Simulation summary

compound, symmetry, system, method, result
SrNi4O8, R-3m, start: r²SCAN, G₀W₀@r²SCAN, splitting of the conduction edge between the spins by G0W0 from r2SCAN 0.00 eV; splitting of the valence edge between the spins by G0W0 from r2SCAN 0.00 eV
β-beryllia, -, "(110) biaxial strain, ε∥ = +4.5%, ε⊥ = 0", Tersoff (force field), "energy relative to the unstrained cell 42.81 meV/atom; mean in-plane stress, positive in tension 17.25 GPa"
Hg2SnSiP4, #82, -, DFT-HSE06, volume 23.2 Å³ per atom
FrY2F7, #65, -, DFT-r2SCAN, electron density of states mass 0.52 m_e; effective density of conduction states at 300 K 9.5e+18 per cm³; distance to the next conduction band 0.96 eV; hole mass 4.0 m_e; hole density of states mass 6.6 m_e; effective density of valence states at 300 K 4.3e+20 per cm³